r2SCAN gives ErPt [Cmcm, #63] (remark: 4f moments left out) a net moment of 0.00 μB/formula unit.
HSE06 predicts that FeNbO₄ [C2/m, #12] has a net moment per formula unit of 0.00 μB.